Simulation summary

Compound	Symmetry	Functional	Result	expt.
FeLi₂F₅	Cmcm, No. 63	r²SCAN+U shifted to the HSE06 gap	zero-frequency electronic refractive index 1.46; ε_inf 2.12; index of refraction at 589 nm 1.47; long-wavelength birefringence 0.035; Δn at 589 nm 0.038; Abbe number 45	-
Cs2RbPuF6	Fm-3m	r²SCAN shifted to the HSE06 gap	zero-frequency electronic refractive index 1.48; ε_inf 2.19; index of refraction at 589 nm 1.49; Abbe number 63; direct absorption onset at α = 1 μm⁻¹ 5.32 eV; theoretical absorption onset relative to the band gap 2.11 eV	-
Ag₆RaF₁₂	R3̄m, No. 166	r²SCAN shifted to the HSE06 gap	zero-frequency electronic refractive index 4.20; ε_inf 17.7; long-wavelength birefringence 3.383; Δn at 589 nm 1.231; direct absorption onset at α = 1 μm⁻¹ 0.79 eV; theoretical absorption onset relative to the band gap 0.06 eV	-
MgBiTlBr₆	P3̄1c, No. 163	r²SCAN shifted to the HSE06 gap with spin–orbit coupling	zero-frequency electronic refractive index 2.14; ε_inf 4.57; index of refraction at 589 nm 2.31; long-wavelength birefringence 0.039; Δn at 589 nm 0.048; direct absorption onset at α = 1 μm⁻¹ 2.68 eV	-
ULi₂S₄	Imma, No. 74	r²SCAN shifted to the HSE06 gap	zero-frequency electronic refractive index 2.64; ε_inf 6.95; index of refraction at 589 nm 2.62; long-wavelength birefringence 0.436; Δn at 589 nm 0.894; direct absorption onset at α = 1 μm⁻¹ 1.76 eV	-
lead sesquioxide	R3̄c, No. 167	r²SCAN shifted to the HSE06 gap	zero-frequency electronic refractive index 2.63; ε_inf 6.92; index of refraction at 589 nm 3.56; long-wavelength birefringence 0.154; Δn at 589 nm 0.812; direct absorption onset at α = 1 μm⁻¹ 1.97 eV	-
B₁₇H₁₇S₂	P1̄, No. 2	r²SCAN+rVV10 shifted to the HSE06 gap	zero-frequency electronic refractive index 1.94; ε_inf 3.77; index of refraction at 589 nm 2.00; long-wavelength birefringence 0.098; Δn at 589 nm 0.127; Abbe number 24	-
BiNaK₂F₆	P2₁/c, No. 14	r²SCAN shifted to the HSE06 gap	zero-frequency electronic refractive index 1.52; ε_inf 2.32; index of refraction at 589 nm 1.54; long-wavelength birefringence 0.005; Δn at 589 nm 0.006; Abbe number 45	-
C₁₀H₁₀Br₄Cl₂N₂O₂U	P1̄, No. 2	r²SCAN+rVV10 shifted to the HSE06 gap	zero-frequency electronic refractive index 1.79; ε_inf 3.19; index of refraction at 589 nm 1.83; long-wavelength birefringence 0.254; Δn at 589 nm 0.281; Abbe number 23	-
Cs₂PdSe₂O₆	C2/m, No. 12	r²SCAN shifted to the HSE06 gap	zero-frequency electronic refractive index 1.80; ε_inf 3.25; index of refraction at 589 nm 1.85; long-wavelength birefringence 0.180; Δn at 589 nm 0.226; Abbe number 20	-
ordered NbTe₀.₅S₁.₅	Pm, No. 6	r²SCAN+rVV10 shifted to the HSE06 gap	zero-frequency electronic refractive index 4.93; ε_inf 24.3; index of refraction at 589 nm 3.03; long-wavelength birefringence 2.553; Δn at 589 nm 0.530; direct absorption onset at α = 1 μm⁻¹ 0.60 eV	-
Zn₂GdNdAs₂O₂	P4mm, No. 99	r²SCAN shifted to the HSE06 gap	zero-frequency electronic refractive index 2.97; ε_inf 8.84; index of refraction at 589 nm 3.30; long-wavelength birefringence 0.174; Δn at 589 nm 0.292; direct absorption onset at α = 1 μm⁻¹ 2.62 eV	-
Sr2Nb2O7	Cmc21	r²SCAN shifted to the HSE06 gap	zero-frequency electronic refractive index 2.06; ε_inf 4.24; index of refraction at 589 nm 2.11; long-wavelength birefringence 0.042; Δn at 589 nm 0.045; Abbe number 28	refractive index = 2.17 (at 589 nm, greatest principal value)
C₂₄H₄₀O₆	P1̄, No. 2	r²SCAN+rVV10 shifted to the HSE06 gap	zero-frequency electronic refractive index 1.58; ε_inf 2.51; index of refraction at 589 nm 1.60; long-wavelength birefringence 0.064; Δn at 589 nm 0.070; Abbe number 57	-
Al₂PbS₄	Cccm, No. 66	r²SCAN shifted to the HSE06 gap	zero-frequency electronic refractive index 2.42; ε_inf 5.87; index of refraction at 589 nm 2.56; long-wavelength birefringence 0.087; Δn at 589 nm 0.126; Abbe number 14	-
ordered BiOBr₀.₅Cl₀.₅	P4mm, No. 99	r²SCAN shifted to the HSE06 gap with spin–orbit coupling	zero-frequency electronic refractive index 2.47; ε_inf 6.08; index of refraction at 589 nm 2.61; long-wavelength birefringence 0.215; Δn at 589 nm 0.252; Abbe number 14	-
CaUO3	Pmma	r²SCAN+U shifted to the HSE06 gap	zero-frequency electronic refractive index 2.07; ε_inf 4.31; index of refraction at 589 nm 2.19; long-wavelength birefringence 0.101; Δn at 589 nm 0.187; direct absorption onset at α = 1 μm⁻¹ 2.42 eV	-
Ag3F4	I-42d	r²SCAN shifted to the HSE06 gap	zero-frequency electronic refractive index 2.43; ε_inf 5.90; index of refraction at 589 nm 2.89; long-wavelength birefringence 0.630; Δn at 589 nm 2.119; direct absorption onset at α = 1 μm⁻¹ 1.67 eV	-
C7H17NaO10	P21	r²SCAN+rVV10 shifted to the HSE06 gap	zero-frequency electronic refractive index 1.54; ε_inf 2.38; index of refraction at 589 nm 1.55; long-wavelength birefringence 0.029; Δn at 589 nm 0.031; Abbe number 75	-
C4H6FO6Tb	C2/m	r²SCAN+rVV10 shifted to the HSE06 gap	zero-frequency electronic refractive index 1.61; ε_inf 2.59; index of refraction at 589 nm 1.62; long-wavelength birefringence 0.147; Δn at 589 nm 0.154; Abbe number 64	-
C12H36AlCl3O6S6	R-3	r²SCAN+rVV10 shifted to the HSE06 gap	zero-frequency electronic refractive index 1.65; ε_inf 2.71; index of refraction at 589 nm 1.67; long-wavelength birefringence 0.014; Δn at 589 nm 0.015; Abbe number 50	-
ordered K₀.₅Na₀.₅Cl	R3̄m, No. 166	r²SCAN+rVV10 shifted to the HSE06 gap	zero-frequency electronic refractive index 1.57; ε_inf 2.47; index of refraction at 589 nm 1.59; long-wavelength birefringence 0.003; Δn at 589 nm 0.003; Abbe number 50	-
TiRb₃F₇	P4/mbm, No. 127	r²SCAN shifted to the HSE06 gap	zero-frequency electronic refractive index 1.49; ε_inf 2.23; index of refraction at 589 nm 1.50; long-wavelength birefringence 0.008; Δn at 589 nm 0.008; Abbe number 64	-
TiAl₃Mg₂S₈	R3̄m, No. 166	r²SCAN shifted to the HSE06 gap	zero-frequency electronic refractive index 2.26; ε_inf 5.09; index of refraction at 589 nm 2.36; long-wavelength birefringence 0.077; Δn at 589 nm 0.115; direct absorption onset at α = 1 μm⁻¹ 2.37 eV	-
SnAlAgSe₄	I4̄, No. 82	r²SCAN+rVV10 shifted to the HSE06 gap	zero-frequency electronic refractive index 2.64; ε_inf 6.96; index of refraction at 589 nm 3.06; long-wavelength birefringence 0.017; Δn at 589 nm 0.142; direct absorption onset at α = 1 μm⁻¹ 2.12 eV	-
ordered KNa₀.₅Li₀.₅Se	Ibam, No. 72	r²SCAN+rVV10 shifted to the HSE06 gap	zero-frequency electronic refractive index 1.95; ε_inf 3.79; index of refraction at 589 nm 2.03; long-wavelength birefringence 0.021; Δn at 589 nm 0.025; Abbe number 15	-
Eu₂SeI₂	R3̄m, No. 166	r²SCAN+rVV10 shifted to the HSE06 gap	zero-frequency electronic refractive index 2.31; ε_inf 5.32; index of refraction at 589 nm 2.60; long-wavelength birefringence 0.220; Δn at 589 nm 0.112; direct absorption onset at α = 1 μm⁻¹ 1.97 eV	-
Rh₃CaO₆	P2₁/m, No. 11	r²SCAN shifted to the HSE06 gap	zero-frequency electronic refractive index 3.15; ε_inf 9.91; index of refraction at 589 nm 3.18; long-wavelength birefringence 0.537; Δn at 589 nm 0.519; direct absorption onset at α = 1 μm⁻¹ 1.40 eV	-
C₃₆H₂₆N₈	P1̄, No. 2	r²SCAN+rVV10 shifted to the HSE06 gap	zero-frequency electronic refractive index 1.95; ε_inf 3.78; index of refraction at 589 nm 2.11; long-wavelength birefringence 0.516; Δn at 589 nm 0.780; direct absorption onset at α = 1 μm⁻¹ 2.78 eV	-
BiCoTh	F4̄3m, No. 216	r²SCAN shifted to the HSE06 gap with spin–orbit coupling	zero-frequency electronic refractive index 4.37; ε_inf 19.1; index of refraction at 589 nm 4.97; direct absorption onset at α = 1 μm⁻¹ 1.43 eV; theoretical absorption onset relative to the band gap 0.44 eV; direct absorption onset at α = 10 μm⁻¹ 1.72 eV	-
SrMg3SnN4	I41/a	r²SCAN shifted to the HSE06 gap	zero-frequency electronic refractive index 2.27; ε_inf 5.14; index of refraction at 589 nm 2.41; long-wavelength birefringence 0.037; Δn at 589 nm 0.050; direct absorption onset at α = 1 μm⁻¹ 2.60 eV	-
Ga₄NaI₅	I4/m, No. 87	r²SCAN+rVV10 shifted to the HSE06 gap	zero-frequency electronic refractive index 2.66; ε_inf 7.05; index of refraction at 589 nm 3.05; long-wavelength birefringence 0.077; Δn at 589 nm 0.182; direct absorption onset at α = 1 μm⁻¹ 2.25 eV	-